Simulation summary

1L-WSi2N4/1L-PtS2 by r²SCAN+rVV10 → interface binding energy 18.07 meV Å⁻², interlayer distance 3.324 Å, interfacial dipole shift -0.149 eV
Y3Sc3B2N8 [R3m] by PET-OMat-S (machine-learned potential) (remark: without LO-TO splitting) → highest optical phonon frequency at Γ 661 cm^-1